{"formula": "α-PbO", "sg": "P4/nmm", "case": "S on O's site", "xc": "DD-RSH-CAM", "remark": "further charges may be stable", "(2+/0) charge transition level above the VBM [eV]": 0.70, "(2+/0) charge transition level below the CBM [eV]": 1.67}
{"formula": "Ag3Zn7", "sg": "C2/m", "xc": "r2SCAN meta-GGA", "4d-projected electron count per Ag site in the occupied bands": 9.8, "centroid of the occupied Ag 4d PDOS (E_F = 0) [eV]": -5.72, "3d-projected electron count per Zn site in the occupied bands": 10, "centroid of the occupied Zn 3d PDOS (E_F = 0) [eV]": -8.02}
{"formula": "Cr₂Ga₄Hf", "sg": "#139", "xc": "r2SCAN meta-GGA", "V_zz(Hf) [×10²¹ V/m²]": 12.1, "Hf quadrupolar asymmetry parameter η_Q": 0.00, "absolute value of the nuclear quadrupole coupling constant of hafnium [MHz]": 983, "position of the highest-frequency peak in the hafnium NQR spectrum [MHz]": 211, "V_zz(Cr) [×10²¹ V/m²]": -1.63, "Cr quadrupolar asymmetry parameter η_Q": 0.00}
{"formula": "BaNiO₂S₂Sr₂", "sg": "#1", "xc": "GGA-PBEsol", "highest Gamma-point phonon wavenumber of the calculated cell [1/cm]": 592.6, "largest atomic spin magnetic moment [Bohr magnetons]": 1.191}
{"formula": "Bi₃Ca₆P", "sg": "#12", "xc": "r²SCAN+rVV10 shifted to the HSE06 gap", "static refractive index n(0)": 3.07, "electronic part of the relative permittivity (ε_el)": 9.41, "index of refraction at 589 nm": 3.80, "optical anisotropy Δn in the long-wavelength limit": 0.087, "birefringence value (Δn) at λ = 589 nm": 0.476, "direct absorption edge (α = 1 μm⁻¹) [eV]": 1.31}
{"formula": "Au₄Ba₃Sb₄", "sg": "#71", "case": "121Sb Mössbauer parameters", "xc": "r²SCAN+rVV10", "⟨δ⟩ relative to InSb [mm/s]": -0.60}
{"formula": "I₄In₂LiTl", "sg": "#10", "xc": "r²SCAN+rVV10 shifted to the HSE06 gap", "calculated energy difference ΔE (absorption onset minus band gap) [eV]": 0.38, "direct absorption edge (α = 10 μm⁻¹) [eV]": 2.89, "589 nm absorption coefficient due to k-conserving transitions [per μm]": 1.4, "ideal solar cell efficiency for a 0.5 μm thick absorber with direct absorption only [%]": 18.7}
{"formula": "Ca2Mg(CO3)3", "sg": "P31c", "xc": "r2SCAN meta-GGA", "in-plane electron effective mass m*_ab [m0]": 1.7, "electron effective mass m_e* along the c direction [m0]": 8.9}